Crystal; Symmetry; Case; Method; Remark; Result; measured
ZnFeGe2O6; C2/c; -; r2SCAN+U; -; "principal component of the electric field gradient at the germanium site -9.63 ×10²¹ V/m²; Ge-site field-gradient asymmetry parameter 0.38; magnitude of the Ge quadrupole coupling constant 45.6 MHz; highest zero-field quadrupole resonance frequency of the Ge nuclei 7.52 MHz"; -
C2/m TaAs2(100) on Pm-3m SrTiO3(110); -; -; r2SCAN+rVV10; -; "shortest nearest-neighbor distance across the interface 1.89 Å; interface dipole barrier 0.984 eV"; -
Pb3GeO8; R-3; -; MACE-MPA-0 (machine-learned potential); -; "G_Hill 64.95 GPa; aggregate Young's modulus Y (VRH) 170.7 GPa; maximum zone-centre phonon frequency ω_max of the modelled cell 559.5 1/cm; ν_H 0.314; polycrystalline P-wave velocity 5.087 km/s; polycrystalline transverse sound velocity 2.650 km/s"; -
RbZn4(BO3)3; P2/c; B vacancy, Wyckoff position 2f (0.5, 0.65, 0.25), growth conditions most favorable for the defect; r2SCAN with HSE06 band edges; further charges may be stable; "defect formation energy at the valence band maximum (q = +2) 2.45 eV; defect formation energy at the valence band maximum (q = +1) 3.13 eV; defect formation energy at the valence band maximum (q = 0) 4.92 eV; defect formation energy at the valence band maximum (q = -1) 6.76 eV; defect formation energy at the valence band maximum (q = -2) 9.62 eV; defect formation energy at the valence band maximum (q = -3) 12.61 eV"; -
VFeSn; Cm; -; r2SCAN; -; atomic volume 15.5 Å^3/atom; -
MnInCr4Se8; F-43m; -; r2SCAN; metallic, and in good metals electrons carry most of the heat; "bulk modulus divided by modulus of rigidity 2.97; longitudinal speed of sound 4.32 km/s; transverse sound velocity 2.08 km/s; average sound speed v_avg 2.34 km/s; Debye temperature θ_D 247 K; κ_L,min 0.59 W/m-K"; -
Mg2Zn3S4Te; R3m; -; r2SCAN; -; atomic volume 22.6 Å^3/atom; -
YSeCl; Pmmn; -; r2SCAN+rVV10; -; "in-plane electron mass 1.1 m_e; electron DOS mass m_de 2.9 m_e; effective density of states in the conduction band at room temperature 1.3e+20 per cm³; ΔE to next CB 0.00 eV; valence-band hole effective mass 0.76 m_e; in-plane hole effective mass 0.51 m_e"; -
CrNbS4; P2/m; -; r2SCAN+rVV10; -; "Cr 3d contribution to N(E_F) in states per eV per Cr atom 0.089; Nb 4d contribution to N(E_F) in states per eV per Nb atom 0.14; S 3p contribution to N(E_F) in states per eV per S atom 0.12"; -
Ga2S3; Cmc21; sheet, 2 layers; PET-OMAD-S+D3(BJ) (machine-learned potential); -; cleavage energy E_cl 0.49 J/m2; -
hexagonal La2O3; -; O vacancy; HSE06; -; "magnetic moment (q = +2) 0 μ_B; magnetic moment (q = +1) 1 μ_B; magnetic moment (q = 0) 0 μ_B"; -
YMgScS4; Imma; p-type transport; HSE06+SOC; -; highest power factor normalised by the relaxation time at room temperature with a Seebeck coefficient of magnitude no less than 100 microvolts per K 11 ×10¹⁰ W/(m K² s); -
TaWV2Ge2; P4mm; -; optB88-vdW; doubtful: the cell and its end members may not have kept one structure; mixing enthalpy with respect to P4/nmm TaVGe and P4/nmm WVGe 5.149 meV per atom; -
MgAg2ZnAl; P3m1; -; r2SCAN; -; "magnitude of the Zn quadrupole coupling constant 16.9 MHz; highest zero-field quadrupole resonance frequency of the Zn nuclei 5.08 MHz; principal component of the electric field gradient at the aluminum site -2.83 ×10²¹ V/m²; Al-site field-gradient asymmetry parameter 0.00; magnitude of the Al quadrupole coupling constant 10.0 MHz; highest zero-field quadrupole resonance frequency of the Al nuclei 3.01 MHz"; -
Ti4N; Pm-3m; -; r2SCAN; -; atomic volume 14.4 Å^3/atom; -
BiSiSe3; R-3; at T = 300 K; r2SCAN+rVV10; -; "phonon thermal conductivity 2.7 W/m-K; κ_lat without phonon-isotope scattering 2.7 W/m-K; κ_ph with boundary scattering for 100 nm grains 1.6 W/m-K; lattice component of thermal diffusivity 1.9 mm²/s; constant-volume volumetric heat capacity ρc_v 1.40 MJ/(m³ K); anharmonic phonon linewidth as a percentage of phonon frequency (weighted by heat capacity) 2.0"; -
Fe2Pd8Pt; C2/m; -; r2SCAN; -; "principal component of the electric field gradient at the iron site -1.55 ×10²¹ V/m²; Fe-site field-gradient asymmetry parameter 0.61"; -
Sc2Rh4ZnAl; P4/mmm; -; r2SCAN; -; "CIELAB lightness L* 75; color coordinate a* 14; CIELAB b* 7; chroma (C*_ab) 15"; -
Hf3Ga4; Cmcm; -; r2SCAN; -; mean interband ε″ (800–2500 nm) 26; -
cupromolybdite (Cu3Mo2O9); -; -; r2SCAN shifted to the HSE06 gap; -; "direct absorption onset at α = 1 μm⁻¹ 3.51 eV; calculated onset–gap separation (E_onset − E_gap) 0.07 eV; direct absorption onset at α = 10 μm⁻¹ 3.62 eV; direct absorption coefficient at 589 nm 0.00 per μm; η_max of an ideal 0.5 μm thick solar cell (direct transitions only) 1.2 %"; -
CoNi3Zn; P21/m; -; r2SCAN+SOC; -; Co orbital moment for magnetization along the b axis 0.079 μ_B; -
KNaAuBi; P2_1/m; -; r2SCAN+rVV10 shifted to the HSE06 gap; -; "n (E ∥ b, λ = 589 nm) 3.33; index of refraction at 17° to the a-axis for a wavelength of 589 nm 3.29; refractive index (589 nm, 32° from c) 5.10"; -
Ba2CuFeO3S; P4/nmm; under biaxial strain of -3.6% in the (100) plane, other dimensions fixed; LAK; -; net magnetic moment μ 0.62 μ_B/atom; -
Nb2VW2Mo4; C2/m; -; r2SCAN; -; "shear modulus G 100 GPa; Young modulus 266 GPa; Poisson's ratio 0.32; volumetric mass density 11.5 g/cc; bulk modulus of elasticity 250 GPa; universal anisotropy 0.37"; -
PbB4O7; Pmn2_1; Pb-site Bi, in the growth regime where the defect forms most readily; r2SCAN with HSE06 band edges; further charges may be stable; defect formation energy at mid-gap 0.37 eV; -
HfZr6Zn; Pm-3; -; r2SCAN; -; "mean Bader charge on hafnium atoms -0.56 e; mean Bader charge on zirconium atoms 0.35 e; mean Bader charge on zinc atoms -1.55 e"; -
Ru3Al2Si3; P-1; Al vacancy, site 2i at 0.42 0.67 0.06, in the growth that favours it most; r2SCAN with HSE06 band edges; -; defect formation energy at mid-gap 1.07 eV; -
K2TaNbO6; Cm; -; evGW0@r2SCAN; -; calculated band gap 3.78 eV; KTa0.5Nb0.5O3 (alloy): band gap = 3.6 eV
Hf2MnFe3; R-3m; (01-12)-oriented surface, MnFe-terminated, with Hf beneath and, on the other side, Hf-terminated, with 2 Fe beneath; r2SCAN; -; "surface energy averaged over both terminations 2.62 J/m2; mean direction-averaged surface stress (tensile positive) 1.1 N/m"; -
Ca4MgS5; Immm; -; r2SCAN; -; "effective mass of holes in the b direction 0.74 m_e; hole effective mass along [100] 1.1 m_e; c-axis hole mass m_h,c 1.1 m_e"; -
In8Sn3; C2/m; -; MACE-MPA-0 (machine-learned potential); doubtful: it relaxed to a cell whose proportions differ from the given one's by over 8%; K_0 34 GPa; -
Mg4SiS6; Cc; -; r2SCAN; signs depend on the cell's orientation; "Pockels tensor component r23 (electronic part) 0.08 pm/V; Pockels tensor component r31 (electronic part) -0.24 pm/V; Pockels tensor component r53 (electronic part) -0.24 pm/V; Pockels tensor component r13 (electronic part) 0.05 pm/V; Pockels tensor component r33 (electronic part) -0.25 pm/V; Pockels tensor component r21 (electronic part) -0.10 pm/V"; -